Simulation summary

When Ba₂BN₂F (Pnma, orthorhombic) is calculated with r2SCAN meta-GGA, the Ba RMS displacement per axis at 298 K is 0.106 angstrom, the B RMS displacement per axis at 298 K is 0.102 angstrom, the N RMS displacement per axis at 298 K is 0.129 angstrom and the F RMS displacement per axis at 298 K is 0.120 angstrom.
When La₂CoZnSb (P4/mmm, tetragonal) is calculated with r2SCAN+rVV10, the Bader volume averaged over La sites is 23.4 Å3, the Bader volume averaged over Co sites is 16.9 Å3, the Bader volume averaged over Zn sites is 19.7 Å3 and the Bader volume averaged over Sb sites is 41.4 Å3.